First-principles data

scandium ruthenium iron oxide Sc2RuFeO6 (C2/m) / DFT (r2SCAN) / unit-cell volume (Z = 2) 238.5 Å³
ZrNiB4 (P-62m) / DFT-PBE / unit-cell volume (Z = 3) 165.1 Å³
TaNbAsP (Imm2) / PET-MAD-S 1.6 (machine-learned potential) / unit-cell volume 133.2 Å³ / number of formula units Z 2 / volume per atom 16.65 Å³
SnSi2O6 (C2) / vdW-DF-cx / unit-cell volume 240.7 Å³ / number of atoms in the cell 18
B1 titanium carbide / DFT-PBEsol / unit-cell volume (Z = 4) 79.14 Å³
Ba4CaMn2MoO12 (R3m) / r2SCAN+U / unit-cell volume (hexagonal axes) 863.4 Å³ / number of atoms in the cell 60
LaAg (Pm-3m) / DFT (LDA) / unit-cell volume 51.03 Å³ / number of atoms in the cell 2 / volume per atom 25.52 Å³
sodium triborate (P2_1/c) / optB88-vdW / unit-cell volume (Z = 12) 1197 Å³ / volume per atom 11.08 Å³
ZrBaPo3 (Pnma) / r2SCAN+rVV10 / unit-cell volume 717.2 Å³ / number of atoms in the cell 20
intermetallic FeCo2Ga4 (I4/mmm) / DFT (r2SCAN) (remark: doubtful) / unit-cell volume (Z = 2) 185.4 Å³
NpTeCl (Pmmn) / r2SCAN+rVV10 / unit-cell volume (Z = 2) 212.1 Å³
delta-tungsten mononitride / DFT (LDA) / unit-cell volume (2 atoms) 19.86 Å³ / volume per atom 9.930 Å³
CsCl-type LaCd (Pm-3m) / WC / unit-cell volume (Z = 1) 57.03 Å³
Mn2SWO7 (P2_1) / PBE+U / unit-cell volume (22 atoms) 339.5 Å³
lanthanum chromium thorium nitride La11Cr4ThN20 (Cm) / DFT (r2SCAN) / unit-cell volume (72 atoms) 1060 Å³
intermetallic Mg2In5Ga (P4mm) / DFT-PBE / unit-cell volume 196.8 Å³ / number of atoms in the cell 8